DFT results

Q: What does optB88-vdW give for calcium digermanide (CaGe2) (I4/mmm)?
A: The enthalpy of formation is -0.3 eV atom⁻¹.